{"compound": "Tl3Bi2MnTe6", "space_group": "C2/m, #12", "method": "r2SCAN+rVV10", "density of states at the Fermi level with spin-orbit coupling [per eV per atom]": 0.34}
{"compound": "Sr2PdIrO6", "space_group": "C2/m, #12", "system": "(100) face, terminated by Sr over O, from the bulk band edges", "method": "r2SCAN meta-GGA", "surface ionization energy [eV]": 2.8}
{"compound": "FeAlO(PO4)", "space_group": "P2_1/c, #14", "method": "HSE06 hybrid DFT", "calculated Eg [eV]": 3.9}
{"compound": "CuMo8", "space_group": "I4/mmm, #139", "system": "+1.5% axial strain in the [110] direction", "method": "r2SCAN meta-GGA", "strain averaged over the two transverse directions [%]": -0.512}